Simulation summary

Calculations on Ba$_{3}$NbAs$_{3}$O [Pnma] with r²SCAN+rVV10 and r²SCAN yield a strongest infrared line of 653 cm-1, a strongest infrared line's intensity of 764 km/mol, a total infrared intensity of 2702 km/mol and a highest polar longitudinal frequency of 673 cm-1.
Calculations on BaAg$_{6}$Sn$_{2}$ [P4/mmm] with r2SCAN yield an electrons per atom (filled shells, Ba 5p) of 6.0, a band centre from the Fermi level (filled shells, Ba 5p) of -13.80 eV, an electrons per atom (filled shells, Ag 4d) of 9.9, a band centre from the Fermi level (filled shells, Ag 4d) of -4.81 eV, an electrons per atom (filled shells, Sn 5s) of 1.6 and a band centre from the Fermi level (filled shells, Sn 5s) of -7.47 eV.
Calculations on spinel ZnAl$_{2}$S$_{4}$(110) grown on cubic HfO$_{2}$(110) with r²SCAN+rVV10 with HSE06 band edges yield a valence offset (film less substrate) of 1.26 eV and a conduction offset (film less substrate) of -0.760 eV.
Calculations on SrMnAuP [P4/nmm] with r2SCAN yield a states at the Fermi level per eV per atom of its element (Sr 4d) of 0.39, a states at the Fermi level per eV per atom of its element (Mn 3d) of 0.61, a states at the Fermi level per eV per atom of its element (Au 5d) of 0.052 and a states at the Fermi level per eV per atom of its element (P 3p) of 0.054.
With r²SCAN+rVV10, we obtain for Ca$_{3}$InSb$_{3}$ [Pnma] a field gradient Vzz (In) of -1.32 ×10²¹ V/m², a field gradient's asymmetry (In) of 0.55, a quadrupole coupling size (In) of 24.6 MHz and a highest NQR line (In) of 3.99 MHz.
Calculations on Zr$_{3}$As$_{2}$P [P$\bar{3}$m1] with r2SCAN yield a mean Bader charge (Zr) of 1.70 e, a mean Bader charge (As) of -1.62 e and a mean Bader charge (P) of -1.85 e.
With r²SCAN+DMFT at 600 K with a fixed double counting, we obtain for V$_{12}$Fe$_{5}$B$_{2}$ [Cmmm] (double counting: fixed, bands: r2scan, kelvin: 600) a magnetic ions' share of the states at the poorer edge of the gap by DMFT, taken as 0 if there is no gap or a wide band sets it of 0.00 %.
With r2SCAN, we obtain for RaCaGe [P4/nmm] a field gradient Vzz (Ge) of 1.75 ×10²¹ V/m², a field gradient's asymmetry (Ge) of 0.00, a quadrupole coupling size (Ge) of 8.29 MHz and a highest NQR line (Ge) of 1.38 MHz.
Calculations on Cs$_{2}$Rb$_{3}$OsO$_{6}$ [C2/m] with HSE06 yield a computed band gap of 1.29 eV.
Calculations on W$_{7}$Ag [C2/m] with SCAN+rVV10 (remark: doubtful: it includes the strain energy of another functional's geometry) yield a formation energy of 0.32 eV per atom.
Calculations on the neutral N interstitial in Mg$_{2}$FeO$_{4}$ [I4$_{1}$/amd] (28-atom supercell) with PBEsol yield a density of states within about 0.4 eV of the Fermi level of 0.333 states/eV per atom, a spin polarisation near the Fermi level of 37.41 %, a net spin moment of the cell of 17.47 μB and a largest spin moment on one atom of 3.548 μB.
With r²SCAN+rVV10, we obtain for C12H15N3S2 [Cc] an elastic constant (C44) of 7.5 GPa, an elastic constant (C55) of 7.2 GPa, an elastic constant (C66) of 11.7 GPa, an elastic constant (C15) of 0.1 GPa, an elastic constant (C25) of 3.2 GPa and an elastic constant (C35) of -0.8 GPa.
Calculations on Hf2RuPt5 [Pbam] with r2SCAN yield a permittivity at 633 nm (ε1) of 13 and a permittivity at 633 nm (ε2) of 23.
Calculations on Li on Sb's site in Li3SbO4 [P2/c] with DD-RSH-CAM yield a transition level above valence band (-2/-4) of 4.63 eV and a transition level below conduction band (-2/-4) of 2.43 eV.
Calculations on CuPd2F6 [P21/c] with r²SCAN+rVV10 yield a volume of 12.8 Å³ per atom.
With HSE06, we obtain for Co$_{2}$Pt$_{4}$AuCu [P4mm] (biaxially strained by +1.5% in the (110) plane) a computed band gap of 0.00 eV.
Calculations on La$_{2}$Rh$_{6}$As$_{3}$ [P$\bar{6}$2m] with r2SCAN yield a field gradient Vzz (La) of 6.88 ×10²¹ V/m², a field gradient's asymmetry (La) of 0.00, a quadrupole coupling size (La) of 34.3 MHz, a highest NQR line (La) of 7.34 MHz, a field gradient Vzz (As) of -1.66 ×10²¹ V/m² and a field gradient's asymmetry (As) of 0.51.
Calculations on NbRuIrZn [F-43m] with r2SCAN yield a states at Fermi level with spin-orbit coupling of 0.06 per eV per atom and a cohesive energy with spin-orbit coupling of 5.58 eV/atom.
With r²SCAN+rVV10, we obtain for ordered Mg$_{0.25}$Hg$_{0.75}$Se [P$\bar{4}$3m] (remark: without LO-TO splitting) a highest zone-center phonon frequency of 279 cm⁻¹.
Calculations on Ba3Fe2ZrO9 [P-3m1] with r²SCAN+U (remark: has imaginary modes; may be too low, without LO-TO splitting) yield a highest phonon frequency of 725 cm-1.
Calculations on Hg0.4375Cd0.5625Te/CdSe0.3125Te0.6875 on CdTe(001) with HSE06 + SOC yield an electron barrier from the first layer into the second of 0.283 eV, a hole barrier from the first layer into the second of 0.260 eV, a computed first layer's gap of 0.516 eV and a computed second layer's gap of 1.059 eV.
With WC, we obtain for CoAg$_{3}$Au$_{3}$In$_{5}$ [P3m1] (remark: doubtful: it includes the strain energy of another functional's geometry) a formation energy of 0.11 eV per atom.
With r2SCAN, we obtain for lanthanum aluminum oxide (LaAlO$_{3}$) [Imma] a density of 6.513 g/cm³, a mean distance to the nearest neighbour of 2.022 Å, a lattice constant a of 5.360 Å, a lattice constant b of 7.572 Å, a lattice constant c of 5.374 Å and a mean distance from the La site to its 5 nearest neighbours of 2.564 Å. Experimentally, LaAlO3 (rhombohedral perovskite, R-3c) has a density of 6.51 g/cm³.
Calculations on Mo$_{3}$Be$_{2}$B$_{2}$(112) [Immm] with r2SCAN yield a surface energy of 2.96 J/m².